Computed values

Measurements on Zr3Si2 (P4/mbm) find a density of 5.9 g/cm³ (tetragonal, theoretical density). Zr3Si2 (P4/mbm) was studied in r2SCAN, where its energy above the hull (EAH) equals 0.0 meV atom⁻¹, its cohesive energy equals 6.21 eV per atom, its N(E_F) equals 0.76 per eV per atom, its bare electronic specific heat coefficient γ equals 9.00 mJ/(mol K²) and its calculated density equals 5.85 g cm⁻³.
In the lab, CdSO4 (orthorhombic, Pmn21) at ambient pressure shows a heat capacity of 99.6 J/(mol K) and a standard entropy of 123 J/(mol K) (298 K). Within r2SCAN, alpha-CdSO4 (at p = 8 GPa) is found to have a min. optical phonon freq. at Γ (imag. as negative) of 65.83 1/cm, an average linear CTE at room temperature of 6.985 ppm/K, a Grüneisen parameter at room temperature of 1.046, a heat capacity at room temperature under constant pressure of 98.70 J/(mol K) and a S_298.15 of 114.06 J/(mol K).
Sc3TiAs4 (R-3m) was studied in r²SCAN, harmonic, at constant volume, where its C_V(298 K) from r2SCAN harmonic phonons equals 185.6 J/(mol K).
Within r2SCAN, Al4CO4 (Cmc21) is found to have a S_vib at 50 K of 2.7 J/(mol K), a S_vib at 100 K of 17.1 J/(mol K), a S_vib at 200 K of 62.1 J/(mol K), a S_vib at 298 K of 109.8 J/(mol K), a S_vib at 600 K of 230.4 J/(mol K) and a S_vib at 1000 K of 334.8 J/(mol K).
Within r2SCAN, CePtSn (Pnma) is found to have an energy above the hull (EAH) of 0.0 meV atom⁻¹, a cohesive energy of 5.42 eV per atom, a N(E_F) of 0.78 per eV per atom, a bare electronic specific heat coefficient γ of 5.55 mJ/(mol K²), a calculated density of 10.75 g cm⁻³ and a ΔE_f with SOC of -1.104 eV per atom.
CoAg (R-3m) was studied in PBEsol+DMFT, where its electronic heat capacity coefficient equals 91.86 mJ/(mol K²).
Within r2SCAN, Pd6Sn2As (P-62m) is found to have an energy above the hull (EAH) of 0.0 meV atom⁻¹, a cohesive energy of 4.27 eV per atom, a N(E_F) of 0.20 per eV per atom, a bare electronic specific heat coefficient γ of 4.23 mJ/(mol K²), a calculated density of 10.61 g cm⁻³ and a ΔE_f with SOC of -0.492 eV per atom.
PtCu2Zn8 (Imm2) was studied in r2SCAN, where its energy above the hull (EAH) equals 76 meV atom⁻¹, its cohesive energy equals 2.45 eV per atom, its N(E_F) equals 0.25 per eV per atom, its bare electronic specific heat coefficient γ equals 6.5 mJ/(mol K²), its calculated density equals 9.18 g cm⁻³ and its ΔE_f with SOC equals -0.153 eV per atom.
Within r2SCAN, Cu3Au4Ga (Pmma) is found to have an energy above the hull (EAH) of 20 meV atom⁻¹, a cohesive energy of 3.60 eV per atom, a N(E_F) of 0.28 per eV per atom, a bare electronic specific heat coefficient γ of 5.20 mJ/(mol K²), a calculated density of 14.56 g cm⁻³ and a ΔE_f with SOC of -0.085 eV per atom.
Ba2PdInO6 (Fm-3m) was studied in r2SCAN, where its energy above the hull (EAH) equals 73 meV atom⁻¹, its cohesive energy equals 4.59 eV per atom, its N(E_F) equals 0.60 per eV per atom, its bare electronic specific heat coefficient γ equals 14.2 mJ/(mol K²) and its calculated density equals 7.06 g cm⁻³.
Within r2SCAN, SrNiSi (C2/m) is found to have an energy above the hull (EAH) of 15 meV atom⁻¹, a cohesive energy of 4.24 eV per atom, a N(E_F) of 0.55 per eV per atom, a bare electronic specific heat coefficient γ of 3.93 mJ/(mol K²) and a calculated density of 4.38 g cm⁻³.
MgZn2O3 (Imm2) was studied in r2SCAN, where its isochoric molar heat capacity at 50 K equals 18.0 J/(mol K), its isochoric molar heat capacity at 100 K equals 46.2 J/(mol K), its isochoric molar heat capacity at 200 K equals 90.6 J/(mol K), its isochoric molar heat capacity at 298 K equals 115.8 J/(mol K), its isochoric molar heat capacity at 600 K equals 139.8 J/(mol K) and its isochoric molar heat capacity at 1000 K equals 145.8 J/(mol K).